Computed values

formula, space group, case, theory, remark, result
YRh2Ge2, No. 129, -, r2SCAN, "metallic, and in good metals electrons carry most of the heat", bulk modulus divided by modulus of rigidity 3.35; speed of sound (longitudinal) 5.06 km/s; vt 2.34 km/s; average acoustic velocity 2.64 km/s; Debye temperature θD 302 K; minimum lattice thermal conductivity 0.80 W/m·K
Cs3RbMn2Cl8, No. 164, -, r²SCAN + SOC, -, MAE density -0.051 MJ/m³; MAE -0.078 meV per magnetic atom
orthorhombic Cu2GeTe3(010)/cubic MgTe2(100) stack, -, -, r²SCAN+rVV10, this method failed a lab check: work of separation, interfacial work of separation 0.285 J m-2
Mg4Pd3Pt2, P-3m1, -, r2SCAN, -, Re(ε) at 633 nm -9.4; imaginary relative permittivity (2nk) at 633 nm 14
CaAg2S2, No. 164, -, LDA, -, frequency of the lowest Γ-point optical mode (negative values denote imaginary frequencies) 80.85 cm^-1
LaYAl2, No. 38, -, r2SCAN, -, dimensionless electron–phonon coupling λel-ph 0.391; electronic MFP λe (T = 300 K) 3.507 nm
TaNbW14, No. 65, -, r2SCAN, -, imaginary dielectric function ε2 (interband only) at 0.5 eV 29; imaginary dielectric function ε2 (interband only) at 0.75 eV 23; imaginary dielectric function ε2 (interband only) at 1 eV 27; imaginary dielectric function ε2 (interband only) at 1.25 eV 31; imaginary dielectric function ε2 (interband only) at 1.5 eV 30; imaginary dielectric function ε2 (interband only) at 2 eV 24
ScSb5Se3Te6, No. 8, "2D sheet, 1 layer", rVV10, -, cleavage energy Ecl 0.4 J m-2
ZrVF6, No. 225, "XPS F 1s signal, reference: LiF, in space group 225", r2SCAN, -, core-level shift 5.00 eV; initial-state term of the binding energy shift ΔEB 6.00 eV; final-state contribution to the core-level shift -0.99 eV
Y2Si3O3N4 melilite, -, -, HSE06, -, calculated band-gap energy 4.1 eV
Rb2NiMnCl6, No. 166, -, r²SCAN+U+rVV10, -, avg. Bader vol. (Rb) 27.1 Å^3; avg. Bader vol. (Ni) 10.0 Å^3; avg. Bader vol. (Mn) 10.7 Å^3; avg. Bader vol. (Cl) 28.4 Å^3
La2CuN2, No. 139, -, r2SCAN, -, reflectance at a wavelength of 450 nm 23 %; reflectance at a wavelength of 550 nm 23 %; reflectance at a wavelength of 633 nm 25 %; reflectance at a wavelength of 650 nm 24 %
LaBN2, R-3m, -0.75% biaxial strain in the (10-10) plane, PBEsol, -, calculated band-gap energy 2.6 eV
Hf3SnS8, No. 3, -, MS-B86bl, -, me* 0.65 m0
RbLu(SO4)2, No. 13, -, r2SCAN, -, constant-volume specific heat capacity at 298 K 0.441 J/g·K
Rh4SiAs3, Pm, -, r2SCAN, -, electron occupation of the 4p subshell per arsenic atom 3.3; occupied As 4p band centre relative to EF -4.89 eV
ScGa7N8, No. 8, "V_N, site 2a at 0.76 0 0.65", r²SCAN with HSE06 band edges, further charges may be stable, E(2+/3+) - E_VBM 0.42 eV; E_CBM - E(2+/3+) 2.96 eV; E(+/2+) - E_VBM 0.70 eV; E_CBM - E(+/2+) 2.68 eV; E(0/+) - E_VBM 2.82 eV; E_CBM - E(0/+) 0.57 eV
Rb2NaTa3O9, No. 164, -, HSE06, -, calculated band-gap energy 3.5 eV
Pd5Sb2Te2, No. 12, -, r2SCAN, -, Pd–Te nearest-neighbor distance 2.68 Å; Pd–Sb nearest-neighbor distance 2.72 Å
CaTi8Se16, No. 164, -, r²SCAN+rVV10, -, exfoliation energy 23.6 meV/Å^2; E_exf 41 meV atom⁻¹; monolayer DOS at EF 0.43 per eV per atom; Φ_monolayer 5.27 eV; net moment μ_net of the free-standing layer 1.38 μB per formula unit
Au2HgSiS2Se2, No. 5, -, r2SCAN, -, mean atomic volume 26 Å³/atom
ScTi2O5, No. 9, -, r²SCAN+U and HSE06, signs depend on the cell's orientation, piezoelectric strain coefficient d31 -1.3 pC/N; piezoelectric strain coefficient d32 0.6 pC/N; piezoelectric strain coefficient d33 0.6 pC/N; piezoelectric strain coefficient d35 -1.0 pC/N
BaSr3Np2N6, No. 12, -, HSE06, -, "calculated smallest direct band-gap energy Eg,dir 1.59 eV"
MgTiNi2Sb2, No. 122, n-type carriers, r²SCAN + SOC, "The undoped crystal's own electrons and holes change the coefficient by 10 μV/K or more up to 10¹⁹ per cm³ at 600 K and up to 10²⁰ at 900 K, and the second set's often at heavier doping and lower temperature too. Those values, of which some even have their sign reversed, hang on the gap, and on giving electrons and holes the same relaxation time. HSE06 gives these bands a gap of 0.54 eV", Seebeck coefficient α for a doping density of 1e+18/cm³ at 900 K 73 μV/K; Seebeck coefficient α for a doping density of 1e+19/cm³ at 900 K -14 μV/K; Seebeck coefficient α for a doping density of 1e+20/cm³ at 900 K -300 μV/K; Seebeck coefficient α for a doping density of 1e+21/cm³ at 900 K -169 μV/K
C16H13Br4N, No. 2, -, HSE06, -, "calculated smallest direct band-gap energy Eg,dir 3.44 eV; calculated energy gap including spin-orbit interaction 3.39 eV"
C21H17NO, No. 4, -, r²SCAN+rVV10 shifted to the HSE06 gap, -, energy at which direct absorption first reaches 1 per micrometre 3.85 eV; calculated onset energy in excess of the band gap Eg 0.17 eV; energy at which direct absorption first reaches 10 per micrometre 3.87 eV; direct contribution to the absorption coefficient at 589 nm 0.00 per μm; maximum theoretical PV efficiency for a 0.5-micrometer-thick absorber (direct absorption only) 0.2 %
PbPtNpO6, No. 163, -, r2SCAN, -, me* 11.00 m0
WMoSe4, Cmm2, electrons, HSE06 + SOC, -, Seebeck coefficient α for a doping density of 1e+18/cm³ at 300 K -531 μV/K; Seebeck coefficient α for a doping density of 1e+19/cm³ at 300 K -337 μV/K; Seebeck coefficient α for a doping density of 1e+20/cm³ at 300 K -167 μV/K; Seebeck coefficient α for a doping density of 1e+21/cm³ at 300 K -71 μV/K
langbeinite-type Tl2Cd2(SO4)3, -, -, SCAN, -, incompressibility 42 GPa
(NH4)2NbCl6, No. 225, -, r²SCAN+rVV10, -, ΔEf -1.0 eV per atom
YCu3Ga2, No. 194, "(10-10) slab, 7.1 Å film", PBEsol, -, surface energy γ 1.7 J m-2
SnSi5, No. 10, -, LDA, -, frequency of the lowest Γ-point optical mode (negative values denote imaginary frequencies) 60.67 cm^-1